DFT results

When Ru36La12Si23C (No. 187) is calculated with PBEsol, the M_tot per f.u. is 0.00 μ_B.
When Ti4FeTe8 (No. 12) is calculated with r2SCAN+rVV10, the M_tot per f.u. is 0.3 μ_B.
When Nd2CuO4 (I4/mmm) is calculated with PBEsol+SOC (remark: other calculations of this phase find no net moment), the M_tot per f.u. is 5.53 μ_B.
We ran LDA on RuCo2NiAl2 (P3m1) (remark: another spin order may be lower) and found that its M_tot per f.u. is 1.07 μ_B.
We ran r2SCAN+U on V3Fe2O8 (No. 8) and found that its M_tot per f.u. is 0.00 μ_B.
When hexagonal vanadium diboride is calculated with r2SCAN, the M_tot per f.u. is 0.00 μ_B.
When NbTi3N4 (No. 65) is calculated with r2SCAN, the M_tot per f.u. is 0.00 μ_B.
We ran HSE06 on AcNaO2 (No. 141) and found that its M_tot per f.u. is 0.00 μ_B.
When MgPbBr4 (No. 88) is calculated with r2SCAN+rVV10, the M_tot per f.u. is 0.00 μ_B.
We ran MS-PBEl on Ga2Co5Mn (No. 139) and found that its M_tot per f.u. is 10.27 μ_B.
We ran r2SCAN on TaBiSe2 (No. 187) and found that its M_tot per f.u. is 0.00 μ_B.
When Bi3Mn2Sb3O14 (R-3m) is calculated with r2SCAN+U, the M_tot per f.u. is 0.00 μ_B.
When W2Sr3O9 (No. 167) is calculated with r2SCAN, the M_tot per f.u. is 0.00 μ_B.
When Mo2Co3Pt (P-6m2) is calculated with PBEsol (remark: another spin order may be lower), the M_tot per f.u. is 2.30 μ_B.
We ran r2SCAN on PbIrCsH6 (No. 160) and found that its M_tot per f.u. is 0.00 μ_B.
We ran r2SCAN+rVV10 on Cs2NaTbCl6 (Fm-3m) (remark: 4f moments left out) and found that its M_tot per f.u. is 0.00 μ_B.
When C18H19Br2FeN6O3S2 (No. 9) is calculated with HSE06 (remark: another spin order may be lower), the M_tot per f.u. is 5.00 μ_B.
We ran r2SCAN+rVV10 on AuK2Sb (No. 63) and found that its M_tot per f.u. is 0.00 μ_B.
When FeLa2KO6 (No. 148) is calculated with r2SCANh (remark: another spin order may be lower), the M_tot per f.u. is 3.0 μ_B.
We ran HISS on PtCoFe2B2 (No. 42) (remark: doubtful: the run may have ended in a false, metastable or unconverged electronic or spin state; another spin order may be lower) and found that its M_tot per f.u. is 6.92 μ_B.
We ran r2SCAN on MgMn9Co8Al18 (C2/m) and found that its M_tot per f.u. is 23.37 μ_B.
When half-Heusler RhZrSb is calculated with r2SCAN, the M_tot per f.u. is 0.00 μ_B.
When Bi3InZr5 (No. 193) is calculated with r2SCAN, the M_tot per f.u. is 0.00 μ_B.
When NaCrS2 (sodium chromium disulfide) (No. 160) is calculated with r2SCAN (remark: the magnetic order is undecided), the M_tot per f.u. is 3.0 μ_B.
We ran HSE06 on Zn2GeSiSb4 (No. 82) and found that its M_tot per f.u. is 0.00 μ_B.
When VTa8C4S8 (No. 166) is calculated with r2SCAN, the M_tot per f.u. is 0.00 μ_B.
When Co3O4 (cobalt(II,III) oxide) (No. 227) is calculated with r2SCAN+rVV10, the M_tot per f.u. is 0.00 μ_B.
We ran SCAN on Cu3O4 (Fm-3m) and found that its M_tot per f.u. is 1.00 μ_B.
When Cu2FeSr3O6 (No. 12) is calculated with PBEsol (remark: another spin order may be lower), the M_tot per f.u. is 3.31 μ_B.
When CuUSb2 (No. 129) is calculated with v2-sregTM (remark: another spin order may be lower), the M_tot per f.u. is 2.44 μ_B.
We ran r2SCAN on MoCuRbS4 (No. 82) and found that its M_tot per f.u. is 0.00 μ_B.
We ran r2SCAN on TbMnCoSi2 (I-4m2) (remark: another spin order may be lower) and found that its M_tot per f.u. is 8.89 μ_B.